- BiSbTe3 [Cm]: r2SCAN+D3(BJ) unit cell volume (Z = 4) 685.5 Å³
- CsCl-type ZrPt: EAM (force field) unit cell volume 39.44 Å³, number of atoms in the cell 2
- CdZnTiSe4 [I-4]: SG4 cell volume V 355.8 Å³, number of formula units Z 2
- cubic Cr$_3$V [Fm$\bar{3}$m]: OFR2 conventional cell volume 185.4 Å³, number of formula units Z 4
- cubic GaMn$_3$C [Pm$\bar{3}$m]: PET-OMat-S (machine-learned potential) unit cell volume (Z = 1) 54.98 Å³
- Li3BN2 [C2/c]: r2SCAN+rVV10 unit cell volume (24 atoms) 219.6 Å³, volume per atom 9.150 Å³
- Zr4RuPd [P4/mmm]: r2SCAN meta-GGA volume of the conventional unit cell 117.1 Å³, number of formula units Z 1
- trigonal HgCdSeTe [P3m1]: PET-MAD-S 1.6 (machine-learned potential) cell volume 129.7 Å³, number of atoms in the cell 4
- monoclinic ZrHf$_4$Se$_{10}$ [C2/m]: PET-OMAD-S+D3(BJ) (machine-learned potential) cell volume V 675.9 Å³, number of formula units Z 2, volume per atom 22.53 Å³
- rhombohedral GeNi$_3$Si$_4$ [R3]: MACE-MPA-0 (machine-learned potential) cell volume V (hexagonal axes, 24 atoms) 309.4 Å³
- TiWRuCu [P4mm]: r2SCAN+SOC cell volume (4 atoms) 57.27 Å³
- CrVO4-type VPO4 [Cmcm]: DFT (PBE) unit cell volume (24 atoms) 264.5 Å³, volume per atom 11.02 Å³